Formula & Space group & Functional & Result \\
\hline
RuTa$_{3}$ & P2$_{1}$/m & PET-OMat-S (machine-learned potential) & unit cell volume (Z = 2) 137.0 Å³ \\
CPb$_{3}$ & P3m1 & DFT-HSE06 & unit cell volume (Z = 3) 319.2 Å³ \\
perovskite LaScO$_{3}$ & - & r²SCANh & unit cell volume 265.2 Å³; number of formula units Z 4 \\
LaY$_{2}$Cu & P4mm & BEEF-vdW & conventional cell volume (Z = 1) 114.8 Å³ \\
CaYB4 & P6/mmm & BEEF-vdW & unit cell volume (6 atoms) 73.09 Å³ \\
Cu6FeAlRh6O15 & P3m1 & r²SCAN+U & unit-cell volume 332.6 Å³; number of formula units Z 1 \\
CuPt-ordered Ga2PAs & R3m & PET-OMat-S (machine-learned potential) & volume of the conventional unit cell (hexagonal axes) 267.6 Å³; number of formula units Z 3 \\
Fe$_{2}$Ni$_{3}$ & C2/m & MEAM (force field) & conventional cell volume 114.2 Å³; number of atoms in the cell 10 \\
AuSn8Sb & C222 & DFT-PBE & volume of the unit cell (Z = 2) 566.4 Å³ \\
ZrNb$_{2}$B$_{6}$ & P6/mmm & DFT-r2SCAN & volume of the unit cell 86.04 Å³; number of atoms in the cell 9 \\
BaSr$_{2}$S$_{3}$ & Immm & DFT-HSE06 & cell volume 351.8 Å³; number of formula units Z 2 \\
Sr2PbH8 & C2/m & DFT-r2SCAN & volume of the conventional unit cell 335.6 Å³; number of atoms in the cell 22 \\
MnO2 & Fm-3m & DFT-PBEsol & unit cell volume 105.2 Å³; number of atoms in the cell 12; volume per atom 8.769 Å³ \\
SnPd$_{4}$In & Cmmm & r²SCAN+rVV10 & volume of the conventional unit cell (12 atoms) 196.6 Å³; volume per atom 16.39 Å³ \\
HfTaNb$_{2}$C$_{4}$ & I$\bar{4}$m2 & DFT-PBEsol & cell volume V (Z = 2) 180.1 Å³ \\
VCuPd$_{2}$ & I$\bar{4}$m2 & DFT-r2SCAN & volume of the unit cell 110.0 Å³; number of formula units Z 2 \\
CaHfO$_{3}$ & Pnma & r²SCAN+rVV10 & unit cell volume (20 atoms) 235.4 Å³ \\
Rb2KMg3H9 & R-3m & DFT-r2SCAN & volume of the conventional unit cell (hexagonal axes) 664.2 Å³; number of formula units Z 3; volume per atom 14.76 Å³ \\
InN & F$\bar{4}$3m & DFT-PBEsol & conventional cell volume 124.2 Å³; number of formula units Z 4 \\
MgZn4O5 & R3m & DFT-r2SCAN & volume of the conventional unit cell (hexagonal axes) 354.0 Å³; number of formula units Z 3 \\
NaCdMoF$_{6}$ & P312 & DFT-r2SCAN & cell volume V 129.3 Å³; number of atoms in the cell 9 \\
BaCa$_{2}$N$_{2}$ & P$\bar{3}$m1 & DFT-r2SCAN & cell volume V (Z = 1) 100.0 Å³ \\
HfZrAuAg & P4mm & r²SCAN+SOC & cell volume V (Z = 1) 78.16 Å³; volume per atom 19.54 Å³ \\
oxammite (C$_{2}$H$_{10}$N$_{2}$O$_{5}$) & - & HSE06+D3 & cell volume 299.8 Å³; number of formula units Z 2 \\
Fe2CoIr & P4/mmm & DFT-r2SCAN & conventional cell volume (Z = 1) 50.16 Å³ \\
Cs$_{3}$H(SH)$_{2}$ & C2/m & r²SCAN+rVV10 & unit cell volume 424.6 Å³; number of atoms in the cell 16 \\
Ba$_{3}$Co(CN)$_{3}$ & P6$_{3}$/m & DFT-r2SCAN & conventional cell volume (20 atoms) 411.4 Å³ \\
Sn$_{2}$AsS & R$\bar{3}$m & MACE-MPA-0 (machine-learned potential) & unit cell volume (hexagonal axes) 292.8 Å³; number of atoms in the cell 12 \\
Li$_{2}$F & P$\bar{3}$m1 & DFT-PBEsol & cell volume V 35.61 Å³; number of atoms in the cell 3; volume per atom 11.87 Å³ \\
Pb$_{2}$ZrSnO$_{6}$ & Pmm2 & MACE-MPA-0+D3(BJ) (machine-learned potential) & unit cell volume (10 atoms) 144.3 Å³ \\
ilmenite-type ZnSiO3 & R-3 & DFT-r2SCAN & cell volume (hexagonal axes) 268.8 Å³; number of formula units Z 6 \\
Cu2ZnSnS4 & P-42m & DFT-HSE06 & conventional cell volume 161.4 Å³; number of atoms in the cell 8; volume per atom 20.17 Å³ \\